| Formula | Symmetry | Case | Theory | Remark | Result |
|---|---|---|---|---|---|
| BaTi(PO₄)₂ | C2/c | - | an optimally tuned hybrid (PBE-based) | - | tuned share of exact exchange at short range 35.5 %; spread of the Wannier function that it's tuned on 1.04 Å² |
| Ba₂GeBiAs | P2₁/m | - | r2SCAN+rVV10 | - | elastic constant (C46) -1.6 GPa |
| NiRhAs | P4/nmm | (100) surface, ending in NiRhAs over NiRhAs | DFT-r2SCAN | - | work function 4.9 eV |
| SnBi | P4/nmm | - | r2SCAN+rVV10 | - | states at the Fermi level 0.37 per eV per atom |
| ordered La₃SnTe₁.₅Se₀.₅ | C2/m | - | r2SCAN+rVV10 | - | calculated band gap 0.0 eV |
| Ba₂AlO₃F | P4/nmm | - | DFT-r2SCAN | - | mean electron effective mass 0.60 electron masses |
| P₃TeO₉ | Cc | - | DFT-r2SCAN | - | site moments (Te) 0.19 μB |
| wolframite-type MgMoO₄ | - | Nb substitutional on Mo (NbMo) | r2SCAN with HSE06 band edges | - | zero phonon line (electron capture at charge 0) 2.79 eV |
| ordered LaGa₀.₅Al₁.₅ | Fmmm | - | DFT-r2SCAN | - | permittivity at 633 nm (ε1) 4.7; permittivity at 633 nm (ε2) 16 |
| MgHfF₆ | C2/m | - | DFT-r2SCAN | doubtful: the cell's symmetry or starting geometry may have kept it from a lower structure | volume 16 Å³ per atom |
| BaAuInAl₂ | I4mm | - | DFT-r2SCAN | - | unscreened plasma energy of free electrons 5.06 eV; least unscreened plasma energy over polarisations 4.32 eV; lowest plasmon 11.41 eV; plasmonic quality −ε1/ε2 at 633 nm 0.23; sunlight absorbed by an opaque piece 40 %; daylight through a 10 nm film 26 % |
| GaAlSe3 | Cc | at 300 K | r2SCAN+rVV10 | - | lattice thermal conductivity within one 100 nm grain (a) 3.4 W/(m K); lattice thermal conductivity within one 100 nm grain (b) 2.6 W/(m K); lattice thermal conductivity within one 100 nm grain (c) 4.0 W/(m K) |
| Ba2Mn2Bi2O | P63/mmc | - | r2SCAN+rVV10 | - | mean electron effective mass 0.47 electron masses |
| WO2 | P42/mnm | - | r2SCAN+U | - | rms displacement along one axis at 0 K (W) 0.025 Å; rms displacement along one axis at 0 K (O) 0.052 Å |
| Ca2TiO4 | Pnma | - | DFT-r2SCAN | - | electron Frohlich coupling 2.85; electron polaron binding 204 meV; electron polaron mass 2.0 m_e; hole Frohlich coupling 5.44; hole polaron binding 404 meV; mean longitudinal polar phonon 69 meV |
| Pd5Bi4 | I4/m | - | DFT-r2SCAN | - | absorption of a small sphere in water (400 to 700 nm) 18 μm²/μm³; absorption of a small sphere in water (700 to 1350 nm) 4.0 μm²/μm³ |
| YCo₃Ga₂ | P6/mmm | - | DFT-r2SCAN | - | colour CIELAB (L*) 79; colour CIELAB (a*) -2; colour CIELAB (b*) 3; colour CIELAB (C*) 3 |
| Ag₂CuSbSe₄ | I4̄2m | electrons in the conduction band | r2SCAN + spin-orbit coupling | The undoped crystal's own electrons and holes change the coefficient by 10 μV/K or more up to 10²⁰ per cm³ at 300 K, up to 10²⁰ at 600 K and up to 10²¹ at 900 K, and the second set's often at heavier doping and lower temperature too. Those values, of which some even have their sign reversed, hang on the overlap, and on giving electrons and holes the same relaxation time. r2SCAN can close a real gap | Seebeck coefficient at 300 K (doping 1e+18 per cm³) 13 μV/K; Seebeck coefficient at 300 K (doping 1e+19 per cm³) 12 μV/K; Seebeck coefficient at 300 K (doping 1e+20 per cm³) 4 μV/K; Seebeck coefficient at 300 K (doping 1e+21 per cm³) -31 μV/K |
| Pd2AgZn | Fm-3m | at 16 GPa | optB88-vdW | - | density of states within about 0.2 eV of the Fermi level 0.182 states/eV per atom; mean Fermi velocity 9.674 10⁵ m/s |
| Y₂ZnSi₃ | Imm2 | - | DFT-r2SCAN | - | interband ε2 (3 eV) 14; interband ε2 (5 eV) 8.9 |
| TiSb₂O₇ | Pnma | spin-paired calculation | r2SCAN+rVV10 | - | calculated least direct gap 2.11 eV |
| Ba₂ScO₄ | I4/mmm | - | TM | - | calculated band gap 0.0 eV |
| pyrochlore Lu₂Mn₂O₇ | - | - | r2SCAN+U | - | energy above hull 0.0 meV/atom; density 8.04 g/cm³ |
| ScAl₃ | I4/mmm | - | DFT-r2SCAN | metallic, and in good metals electrons carry most of the heat | bulk over shear modulus 1.27; longitudinal sound speed 7.86 km/s; transverse sound speed 4.87 km/s; mean sound speed 5.37 km/s; Debye temperature 618 K; minimum lattice thermal conductivity 1.5 W/(m K) |